At the r2SCAN meta-GGA level, Ni1 Si1 Th1 (space group #194) shows a volume of the unit cell (6 atoms) of 116.8 Å³ and a volume per atom of 19.46 Å³.
At the PET-OMAD-S+D3(BJ) (machine-learned potential) level, Lu2CaS4 (space group Fd-3m) shows a volume of the unit cell of 1361 Å³ and a number of atoms in the cell of 56.
According to DFT (PBEsol), Ca1 O6 Pb1 Zr2 (space group #123) has a volume of the unit cell (10 atoms) of 140.0 Å³.
At the r²SCAN+U level, NiVO3 (space group P-1) shows a volume of the unit cell (10 atoms) of 98.20 Å³.
According to TPSS, Cs1 H1 S1 (space group #11) has a volume of the unit cell (Z = 2) of 196.2 Å³.
According to SevenNet-0 (machine-learned potential), NiAs-type CrSb has a volume of the unit cell of 82.16 Å³, a number of formula units Z of 2 and a volume per atom of 20.54 Å³.
At the r²SCAN+D3(BJ) level, zinc-blende BP (space group F-43m) shows a volume of the unit cell of 92.36 Å³ and a number of formula units Z of 4.
At the PET-MAD-S 1.6+D3(BJ) (machine-learned potential) level, layered hexagonal ScN shows a volume of the unit cell (Z = 2) of 52.64 Å³ and a volume per atom of 13.16 Å³.